triclinic C4H5AgN4S2 in P-1, triclinic; r2SCAN+rVV10; mean Bader atomic volume of silver 20.9 Å^3; mean Bader atomic volume of carbon 8.9 Å^3; mean Bader atomic volume of nitrogen 14.5 Å^3; mean Bader atomic volume of hydrogen 5.4 Å^3; mean Bader atomic volume of sulfur 27.0 Å^3
tetragonal CaPd9Bi2 in P4/mmm, tetragonal; r2SCAN; mean Bader atomic volume of calcium 11.4 Å^3; mean Bader atomic volume of palladium 17.5 Å^3; mean Bader atomic volume of bismuth 18.5 Å^3
monoclinic Cu2HgBr6 in C2/c, monoclinic; r2SCAN+U+rVV10; mean Bader atomic volume of copper 13.5 Å^3; mean Bader atomic volume of mercury 24.7 Å^3; mean Bader atomic volume of bromine 33.1 Å^3
rhombohedral Am7O12 in R-3, rhombohedral; r2SCAN; mean Bader atomic volume of americium 17.1 Å^3; mean Bader atomic volume of oxygen 13.7 Å^3
hexagonal Sc6PdSb2 in P-62m, hexagonal; r2SCAN; mean Bader atomic volume of scandium 14.1 Å^3; mean Bader atomic volume of palladium 38.5 Å^3; mean Bader atomic volume of antimony 40.1 Å^3
LaCu2AlS4 in I222; r2SCAN; mean Bader atomic volume of lanthanum 21.1 Å^3; mean Bader atomic volume of copper 14.2 Å^3; mean Bader atomic volume of aluminum 4.9 Å^3; mean Bader atomic volume of sulfur 25.8 Å^3
TiAlB4 in Immm; r2SCAN; mean Bader atomic volume of titanium 8.4 Å^3; mean Bader atomic volume of aluminum 4.2 Å^3; mean Bader atomic volume of boron 9.6 Å^3
RbAg4Cu3F12 in Im-3; r2SCAN+U; mean Bader atomic volume of rubidium 24.4 Å^3; mean Bader atomic volume of silver 17.5 Å^3; mean Bader atomic volume of copper 11.5 Å^3; mean Bader atomic volume of fluorine 13.6 Å^3
tetragonal Hf4NiCu in P4/mmm, tetragonal; r2SCAN; mean Bader atomic volume of hafnium 17.5 Å^3; mean Bader atomic volume of nickel 18.2 Å^3; mean Bader atomic volume of copper 18.7 Å^3
PdAuSn4 in P4/mmm; r2SCAN; mean Bader atomic volume of palladium 21.4 Å^3; mean Bader atomic volume of gold 25.4 Å^3; mean Bader atomic volume of tin 24.4 Å^3
orthorhombic lanthanum tantalum oxynitride in Fmmm, orthorhombic; r2SCAN; mean Bader atomic volume of lanthanum 18.0 Å^3; mean Bader atomic volume of tantalum 9.3 Å^3; mean Bader atomic volume of oxygen 11.5 Å^3; mean Bader atomic volume of nitrogen 13.4 Å^3
monoclinic CoRhTe4 in P21/c, monoclinic; r2SCAN; mean Bader atomic volume of cobalt 13.1 Å^3; mean Bader atomic volume of rhodium 17.9 Å^3; mean Bader atomic volume of tellurium 26.1 Å^3
Sc2PtAu in P4/mmm; r2SCAN; mean Bader atomic volume of scandium 10.5 Å^3; mean Bader atomic volume of platinum 26.4 Å^3; mean Bader atomic volume of gold 26.8 Å^3
monoclinic Zr5Fe2 in C2/c, monoclinic; r2SCAN; mean Bader atomic volume of zirconium 18.5 Å^3; mean Bader atomic volume of iron 23.2 Å^3
tetragonal LaPd2P2 in I4/mmm, tetragonal; r2SCAN; mean Bader atomic volume of lanthanum 20.0 Å^3; mean Bader atomic volume of palladium 17.0 Å^3; mean Bader atomic volume of phosphorus 17.1 Å^3
Ba2RhZn3Ge4 in P-4m2; r2SCAN; mean Bader atomic volume of barium 25.1 Å^3; mean Bader atomic volume of rhodium 21.6 Å^3; mean Bader atomic volume of zinc 16.8 Å^3; mean Bader atomic volume of germanium 22.7 Å^3
monoclinic Hf8FeZn2 in C2/m, monoclinic; r2SCAN; mean Bader atomic volume of hafnium 19.1 Å^3; mean Bader atomic volume of iron 20.4 Å^3; mean Bader atomic volume of zinc 21.1 Å^3
cubic Ag7Se in Fm-3m, cubic; r2SCAN; mean Bader atomic volume of silver 17.5 Å^3; mean Bader atomic volume of selenium 20.2 Å^3
hexagonal Gd3Rh2Cd3 in P-62m, hexagonal; r2SCAN; mean Bader atomic volume of gadolinium 18.4 Å^3; mean Bader atomic volume of rhodium 24.9 Å^3; mean Bader atomic volume of cadmium 26.1 Å^3
Sr5Rh2Ag in I4/mcm; r2SCAN; mean Bader atomic volume of strontium 24.6 Å^3; mean Bader atomic volume of rhodium 39.0 Å^3; mean Bader atomic volume of silver 52.6 Å^3
orthorhombic Mn2Pd2Pt in Immm, orthorhombic; r2SCAN; mean Bader atomic volume of manganese 10.7 Å^3; mean Bader atomic volume of palladium 16.6 Å^3; mean Bader atomic volume of platinum 19.7 Å^3
monoclinic Ca3Hf2TiAs6 in C2/m, monoclinic; r2SCAN; mean Bader atomic volume of calcium 13.6 Å^3; mean Bader atomic volume of hafnium 14.2 Å^3; mean Bader atomic volume of titanium 10.9 Å^3; mean Bader atomic volume of arsenic 31.2 Å^3
tetragonal LaY2SnC in P4/mmm, tetragonal; r2SCAN; mean Bader atomic volume of lanthanum 23.5 Å^3; mean Bader atomic volume of yttrium 18.0 Å^3; mean Bader atomic volume of tin 47.3 Å^3; mean Bader atomic volume of carbon 19.3 Å^3
orthorhombic YPt4 in Imma, orthorhombic; r2SCAN; mean Bader atomic volume of yttrium 12.5 Å^3; mean Bader atomic volume of platinum 18.3 Å^3